First-principles data

When Sc2Pd5Pt (space group Pbam) is calculated with r2SCAN, the energy above hull is 2 meV/atom, the cohesive energy is 5.19 eV/atom, the states at Fermi level is 0.65 per eV per atom, the unenhanced Sommerfeld coefficient is 12.16 mJ/(mol K²), the density is 10.8 g/cm³ and the formation energy with spin-orbit coupling is -0.901 eV/atom.

When LaCu6Ga4 (space group P-6m2) is calculated with r2SCAN, the energy above hull is 73 meV/atom, the cohesive energy is 3.77 eV/atom, the states at Fermi level is 0.35 per eV per atom, the unenhanced Sommerfeld coefficient is 9.0 mJ/(mol K²) and the density is 7.91 g/cm³.

When SrPtTe (space group P63/mmc) is calculated with r2SCAN+rVV10, the energy above hull is 140 meV/atom, the cohesive energy is 4.75 eV/atom, the states at Fermi level is 0.04 per eV per atom, the unenhanced Sommerfeld coefficient is 0.30 mJ/(mol K²), the density is 8.71 g/cm³ and the formation energy with spin-orbit coupling is -1.181 eV/atom.

When KPdPu2S4 (space group Cmcm) is calculated with r2SCAN, the energy above hull is 34 meV/atom, the cohesive energy is 4.62 eV/atom, the states at Fermi level is 0.60 per eV per atom, the unenhanced Sommerfeld coefficient is 11.28 mJ/(mol K²), the density is 6.60 g/cm³ and the formation energy with spin-orbit coupling is -1.695 eV/atom.

We ran r2SCAN+rVV10 on Sr4La2Sb3O2 (space group I4/mmm) and found that its energy above hull is 61 meV/atom, its cohesive energy is 4.73 eV/atom, its states at Fermi level is 0.37 per eV per atom, its unenhanced Sommerfeld coefficient is 9.7 mJ/(mol K²), its density is 5.33 g/cm³ and its formation energy with spin-orbit coupling is -1.976 eV/atom.

When Zr5RhSb3 (space group P63/mcm) is calculated with r2SCAN, the energy above hull is 47 meV/atom, the cohesive energy is 5.44 eV/atom, the states at Fermi level is 0.87 per eV per atom, the unenhanced Sommerfeld coefficient is 18.45 mJ/(mol K²), the density is 8.05 g/cm³ and the formation energy with spin-orbit coupling is -0.827 eV/atom.

When SrCuAlSi2 (space group I-4m2) is calculated with r2SCAN, the energy above hull is 34 meV/atom, the cohesive energy is 4.09 eV/atom, the states at Fermi level is 0.17 per eV per atom, the unenhanced Sommerfeld coefficient is 2.00 mJ/(mol K²) and the density is 4.22 g/cm³.

We ran r2SCAN+rVV10 on La2Pd2Se (space group R-3m) and found that its energy above hull is 77 meV/atom, its cohesive energy is 5.35 eV/atom, its states at Fermi level is 0.12 per eV per atom, its unenhanced Sommerfeld coefficient is 1.40 mJ/(mol K²) and its density is 7.35 g/cm³.